First-principles data

We ran r2SCAN meta-GGA on Rh6HfGe4 (P-6m2) and found that its volume is 15.0 Å³ per atom.

When BaSiTeO6 (P312) (at a temperature of 300 K) is calculated with r2SCAN meta-GGA, the median speed (heat carriers along the worst direction) is 2.0 km/s and the median lifetime (heat carriers along the worst direction) is 15 ps.

When InAu5Pd6 (Immm) is calculated with r2SCAN meta-GGA, the mean interband ε2 from 800 to 2500 nm is 25.

We ran r2SCAN meta-GGA on GaRu4Mn2Ge (R-3m) and found that its computed band gap is 0.00 eV.

When Rh8Ti (I4/mmm) is calculated with r2SCAN meta-GGA, the volume is 13.9 Å³ per atom.

We ran r2SCAN meta-GGA on AuScY2N (P4/mmm) and found that its volume is 19.9 Å³ per atom.

We ran r2SCAN+rVV10 on Al2BePo4 (I-4) and found that its energy above hull is 0.0 meV/atom, its cohesive energy is 3.26 eV/atom, its density is 6.78 g/cm³ and its formation energy with spin-orbit coupling is -0.117 eV/atom.

When MnSr2AsO6 (I4/m) is calculated with r2SCAN+U, the electron density of states mass is 0.94 m_e, the effective density of conduction states at 300 K is 2.3e+19 per cm³, the distance to the next conduction band of its spin is 4.97 eV, the distance to the conduction bottom of the other spin is 1.40 eV, the hole mass is 0.94 m_e and the hole density of states mass is 0.69 m_e.

When a neutral v_Mg center (site 1 of 3) in Y4Mg5Sr (P4/mmm) (supercell of 40 atoms) is calculated with DFT (PBEsol), the density of states within about 0.4 eV of the Fermi level is 1.040 states/eV per atom.

When the junction between PbSnO3 and Sr0.5Ca0.5ZrO3, strained to PbSnO3 (001) is calculated with a dielectric-dependent hybrid + spin-orbit coupling, the hole barrier from the first layer into the second is 1.071 eV, the computed first layer's gap is 3.003 eV and the computed second layer's gap is 5.992 eV.

We ran r2SCAN+rVV10 on C7H7NO5S (P-1) and found that its electron mass (at 14° from the normal to the ac plane) is 3.0 m_e and its electron mass (at 12° from a) is 9.0 m_e.

We ran r2SCAN meta-GGA on Pt2W3C2 (P6_3/mmc) (rich: C) and found that its surface energy of the lowest termination of the easiest face at the C-rich limit is 1.87 J/m² and its work function of the lowest termination of the easiest face at the C-rich limit is 4.98 eV.